Calculated properties

compound & space group & theory & unit cell volume (hexagonal axes, 18 atoms) [Å³] & volume per atom [Å³] \\
\hline
Li2Si & R-3m & GGA-PBE & 306.5 & 17.03 \\